1. Ba4Ga4SnSe12 (P-421c): PBE+D3 enthalpy of formation -1.20 eV atom⁻¹
2. RbCaPbF7 (No. 63): r2SCAN enthalpy of formation -3.00 eV atom⁻¹
3. Li3Ta3OS2F12 (Cc): r²SCANh enthalpy of formation -3.09 eV atom⁻¹
4. CaMgLa2 (No. 225): r²SCAN+SOC enthalpy of formation 0.00 eV atom⁻¹
5. Zn2Cd2S2SeTe (No. 5), 1/1 superlattice: SevenNet-0 (machine-learned potential) enthalpy of formation -0.62 eV atom⁻¹
6. Hf2PtSe6 (R-3): HSE06+D3(BJ) enthalpy of formation -1.10 eV atom⁻¹
7. La2CuGa3 (No. 25): r2SCAN enthalpy of formation -0.64 eV atom⁻¹
8. Na2LiCdCl5 (Cmc21): r2SCAN enthalpy of formation -1.82 eV atom⁻¹